Computed values

InAl2Ga3N6 in P1 | PET-OMAD-S (machine-learned potential) | GH: 93.29 GPa | isotropic Young's modulus in the Voigt–Reuss–Hill (VRH) scheme: 237.8 GPa | frequency of the highest optical mode at Γ in the computed cell: 717.7 cm⁻¹ | enthalpy of mixing ΔH_mix from the P31m end members InGa5N6 and InAl5N6: -2.506 meV per atom | νH: 0.275 | estimated Vickers hardness (empirical correlation): 14.09 GPa
Ba2NiAuAs2 in P-6m2 | GGA-PBEsol | calculated energy gap: 0.00 eV